Calculated properties

crystal; symmetry; system; functional; remark; result
tetragonal Be3MnSe4; #121; -; DFT (r2SCAN); -; atomic volume 19.1 A^3/atom
triclinic CaCoP2O7; #2; -; r²SCAN+U; -; "phonon free energy at 50 K 90 meV/atom; phonon free energy at 100 K 89 meV/atom; phonon free energy at 200 K 81 meV/atom; phonon free energy at 298 K 67 meV/atom; phonon free energy at 600 K -8 meV/atom; phonon free energy at 1000 K -159 meV/atom"
orthorhombic Sr6Cu2In; #71; -; DFT (r2SCAN); -; total magnetic moment per atom 0.05 μB per atom
Mg0.5Y0.5S; Fm-3m; random alloy; DFT (r2SCAN); -; "average nearest-neighbor distance d(Mg–S) 2.64 Å; average nearest-neighbor distance d(Y–S) 2.76 Å"
tetragonal Sc3TaRu4; #139; (104) face; DFT (r2SCAN); -; E_surf 2.52 J m⁻²
monoclinic MgSb2S4; #12; -; r²SCAN+rVV10; -; "pressure coefficient of the highest-frequency mode -4.3 cm-1/GPa; Grüneisen parameter of the highest-frequency mode -0.31; minimum phonon Gruneisen parameter with a low-frequency cutoff of 50 cm-1 -0.38; volumetric elastic modulus 24 GPa"
Ba3Ga2SnGe; Imm2; -; DFT (r2SCAN); -; "spectral width of the indefinite-permittivity range 0.20 eV; average interband contribution to Im(ε) in the 800–2500 nm range 11"
rhombohedral BiGa3(BO3)4; #155; -; DFT (r2SCAN); signs depend on the cell's orientation; second-harmonic generation coefficient d11 3.67 pm/V